Simulation summary

crystal, symmetry, case, method, remark, result
SrAgSbS3, P21/m, -, r²SCAN, -, distance between the nearest antimony and sulfur atoms 2.56 Å; distance between the nearest silver and sulfur atoms 2.60 Å; distance between the nearest strontium and sulfur atoms 2.98 Å
SrSb3Te6, P21/m, -, r2SCAN+rVV10, -, theoretical energy band gap 0.0 eV
Ba5Ag2N, Fmmm, -, r2SCAN+rVV10, -, orbital-resolved DOS at EF for Ba 5d (eV⁻¹ per Ba atom) 0.81; orbital-resolved DOS at EF for Ag 4d (eV⁻¹ per Ag atom) 0.023; orbital-resolved DOS at EF for N 2p (eV⁻¹ per N atom) 0.14
TlPaOS2, P4/mmm, -, r²SCAN, -, "Pa 5f orbital occupancy per atom 1.6; protactinium 5f band centre (filled states only, valence band top at zero) -2.29 eV; O 2p orbital occupancy per atom 4.4; oxygen 2p band centre (filled states only, valence band top at zero) -3.84 eV; S 3p orbital occupancy per atom 4.5; sulfur 3p band centre (filled states only, valence band top at zero) -1.62 eV"
PbxSr1−xSe (x = 0.756), Fm-3m, random substitutional alloy, r2SCAN+rVV10, -, avg. NN spacing (Pb–Se) 3.08 Å; avg. NN spacing (Sr–Se) 3.09 Å
C14H10CuN2O8, P-1, -, r2SCAN+rVV10, -, distance to the convex hull 193 meV per atom; cohesion energy 5.27 eV atom⁻¹; calculated density 2.09 g cm⁻³
ScCo3Al4, Im-3m, -, r²SCAN, -, density of states within about 0.4 eV of the Fermi energy 0.649 states/eV per atom; spin polarization P close to the Fermi level 12.28 %; highest spin magnetic moment among all atomic sites 0.654 μ_B
CuAlSeS, Cc, mobile electrons, r2SCAN with spin–orbit coupling, -, peak relaxation-time-normalized power factor at 300 K 7.3 ×10¹⁰ W/(m K² s); peak relaxation-time-normalized power factor at 600 K 24 ×10¹⁰ W/(m K² s); peak relaxation-time-normalized power factor at 900 K 46 ×10¹⁰ W/(m K² s)
PrBi3Se6, P21/m, -, "r2SCAN+rVV10, harmonic", -, lowest optical phonon frequency ω_opt(Γ) in r2SCAN (< 0 if imaginary) 16 cm-1; r2SCAN wavenumber of the highest optical mode at Γ excluding the non-analytical term 195 cm-1; r2SCAN minimum phonon frequency ω_min over cell-doubling modes (< 0 if imaginary) 10 cm-1; r2SCAN most negative phonon frequency (0 if no imaginary modes) 0 cm-1; phonon ω_max (r2SCAN+vdW) 200 cm-1; mode-averaged phonon frequency ω_avg from the r2SCAN meta-GGA 110 cm-1
"interface of β-(AlxGa1−x)2O3 (x = 0.125) with β-Al1.25In0.25Ga0.5O3, strained to β-Ga2O3 (−201)", -, -, a dielectric-dependent hybrid with spin–orbit coupling, this method failed a lab check: barrier for holes, valence band lineup (β-Al0.25Ga1.75O3 measured from β-Al1.25In0.25Ga0.5O3) 0.0950 eV
half-Heusler YNiBi, -, p-type transport, r2SCAN with spin–orbit coupling, "The undoped crystal's own electrons and holes change the coefficient by 10 μV/K or more up to 10¹⁸ per cm³ at 300 K, up to 10¹⁹ at 600 K and up to 10²⁰ at 900 K, and the second set's often at heavier doping and lower temperature too. Those values, of which some even have their sign reversed, hang on the gap, and on giving electrons and holes the same relaxation time. HSE06 gives these bands a gap of 0.17 eV", peak relaxation-time-normalized power factor at 300 K 5.5 ×10¹⁰ W/(m K² s); peak relaxation-time-normalized power factor at 600 K 15 ×10¹⁰ W/(m K² s); peak relaxation-time-normalized power factor at 900 K 27 ×10¹⁰ W/(m K² s)
ZnGa2Te4, I-42m, -, r2SCAN+rVV10, -, mean force-constant self-term for Zn 87 N/m; mean force-constant self-term for Ga 123 N/m; mean force-constant self-term for Te 112 N/m